Compound  Symmetry  Functional  Result  observed
zircon-type ScPO4  I4_1/amd, No. 141  PBEsol  lowest ω_opt(Γ) (< 0 if imaginary) 119.1 1/cm; average linear CTE at 300 K 5.386 10⁻⁶/K; basal-plane linear expansion coefficient α_⊥ at 300 K 5.412 10⁻⁶/K; CTE ∥ c at 300 K 5.335 10⁻⁶/K; Grüneisen γ(300 K) 1.000; isobaric heat capacity at 300 K 98.58 J/(mol K)  linear thermal expansion coefficient 5.5 10⁻⁶/K (zircon, 293 to 1473 K, average over axes, high-temperature XRD), linear thermal expansion coefficient 8.4 10⁻⁶/K (zircon, along c, 293 to 1473 K, high-temperature XRD), heat capacity 93.05 J/(mol K) (298 K)
orthorhombic ZrHf2C3  Immm, No. 71  PET-OMAD-S (machine-learned potential)  lowest ω_opt(Γ) (< 0 if imaginary) 134.4 1/cm; average linear CTE at 300 K 5.812 10⁻⁶/K; Grüneisen γ(300 K) 1.522; isobaric heat capacity at 300 K 115.80 J/(mol K); entropy at 298.15 K 120.36 J/(mol K)  -